Computed values

* monoclinic SnYF₇ [P2₁]: DFT-r2SCAN distance to the next valence band 0.00 eV
* tetragonal Ag₂BaGeS₄ [I4̄2m]: DFT-r2SCAN distance to the next valence band 1.32 eV